compound & space group & system & method & result \\
\hline
C9H7As3 & P-1 & - & DD-PBE0 & theoretical Eg^dir 1.804 eV \\
GaAl2P3 & C222 & - & TASK & theoretical Eg^dir 2.526 eV \\
tetragonal YGe₂TaO₈ & I4̄m2 & uniaxially strained by +3% along [001] & LAK & theoretical Eg^dir 4.168 eV \\
triclinic C₁₆H₂₄B₂P₂ & P1̄ & at 0.5 GPa & HSE06+D3(BJ) & theoretical Eg^dir 4.996 eV; mh* (harmonic average over directions) 1.949 m_0 \\
rhombohedral Ti₃Si₄C₇ & R3m & - & HSE06 & theoretical Eg^dir 1.977 eV; median photon energy of the optical transitions 5.013 eV \\
monoclinic C₁₂H₈AgN₅O₃ & C2 & at 3 GPa & LDA & theoretical Eg^dir 1.255 eV \\
rhombohedral BiCaBaBr & R3̄m & same cell size and shape as BaCaSbBr & HSE06 & theoretical Eg^dir 2.571 eV; mh* (harmonic average over directions) 1.475 m_0 \\